Computed values

Compound; Symmetry; Method; Remark; Result
Cs2Na2SeTe; P4mm; r2SCAN; -; "cell volume V 222.7 Å³; number of formula units Z 1"
Ti2Te3; R-3; PBEsol; -; "unit cell volume (hexagonal axes) 715.0 Å³; number of formula units Z 6; volume per atom 23.83 Å³"
Pb2FeCoO6; Fm-3m; LDA; -; "cell volume 423.5 Å³; number of formula units Z 4; volume per atom 10.59 Å³"
CaMoO3(SeO3); P2_1; r2SCAN+rVV10; -; unit cell volume (Z = 2) 249.3 Å³
IrCo4Ni3; P3m1; r2SCAN; -; "unit cell volume 90.74 Å³; number of atoms in the cell 8"
K3AuGe4; Pmmn; LDA; -; "unit-cell volume 448.0 Å³; number of atoms in the cell 16"
In6GaN7; R3; SevenNet-l3i5+D3(BJ) (machine-learned potential); -; unit-cell volume (hexagonal axes, Z = 3) 635.7 Å³
Cu2CrSnS4; I-42m; r2SCAN; doubtful; "cell volume V 323.9 Å³; number of atoms in the cell 16"
Sb2SiTe4; R-3m; vdW-DF3-opt2; -; "unit cell volume (hexagonal axes) 634.0 Å³; number of formula units Z 3"
TiNbCN; P-3m1; PET-MAD-S 1.6 (machine-learned potential); -; unit-cell volume (Z = 2) 86.13 Å³
Sc4Zr2Cr2ON; I4/mmm; r2SCAN; doubtful; cell volume V (20 atoms) 350.1 Å³
KPbMnCl5; C2/c; r2SCAN+U+rVV10; -; "volume of the unit cell 986.9 Å³; number of formula units Z 4; volume per atom 30.84 Å³"
Y5Cu2Te2; Cmce; r2SCAN+rVV10; -; unit cell volume (36 atoms) 926.3 Å³
monoclinic zinc diarsenide; -; AM05; -; "cell volume 554.9 Å³; number of formula units Z 8"
AlGaN2; P3m1; PET-OMat-S (machine-learned potential); -; "cell volume V 44.74 Å³; number of formula units Z 1; volume per atom 11.19 Å³"
YbNi2P2; I4/mmm; MACE-MPA-0 (machine-learned potential); -; "conventional cell volume 140.0 Å³; number of formula units Z 2; volume per atom 14.00 Å³"
Ti5V3; P4/mmm; r2SCAN; -; "cell volume V (Z = 1) 125.5 Å³; volume per atom 15.68 Å³"
Ca4Mn9O17; C2; PBE+U; -; "unit cell volume (60 atoms) 741.6 Å³; volume per atom 12.36 Å³"
ordered Sn2.5Ge0.5C2; R3m; rev-vdW-DF2; -; volume of the conventional unit cell (hexagonal axes, 30 atoms) 552.8 Å³
MnH2P2O7 (manganese dihydrogen diphosphate); C2/c; r2SCAN+U; -; "unit cell volume 517.9 Å³; number of formula units Z 4; volume per atom 10.79 Å³"
Cu3AsS4; Pmn21; PBE; -; "cell volume V 298.9 Å³; number of formula units Z 2; volume per atom 18.68 Å³"
SrMgAl4; P6/mmm; r2SCAN; -; "cell volume 134.7 Å³; number of formula units Z 1"
PbGe; P6_3mc; LDA; -; volume of the unit cell (Z = 2) 124.3 Å³
BaSi(PO4)2; C2/m; r2SCAN+rVV10; -; "unit-cell volume 295.0 Å³; number of formula units Z 2"